Computed values

## alpha-TeO2, Sn replacing Te
HSE06 hybrid DFT results
remark: further charges may be stable
(−/0) thermodynamic transition level above the valence band edge: 2.34 eV
(−/0) thermodynamic transition level below the conduction band edge: 1.82 eV
(2−/−) thermodynamic transition level above the valence band edge: 2.35 eV
(2−/−) thermodynamic transition level below the conduction band edge: 1.81 eV

## tetragonal Sc3ZrCo4 intermetallic (space group #123)
r2SCAN meta-GGA results
C11: 203 GPa
C12: 71.2 GPa
C13: 59.3 GPa
C33: 213 GPa
C44: 64.8 GPa
C66: 77.8 GPa

## orthorhombic aluminum tantalum oxide AlTaO4 (space group #30)
r2SCAN meta-GGA results
C44: 86.8 GPa
C55: 79.2 GPa
C66: 124 GPa

## rhombohedral mercury beryllium sulfide Hg3Be2S5 (space group #160)
DFT (PBEsol) results
mean atomic volume: 20.6 Å³/atom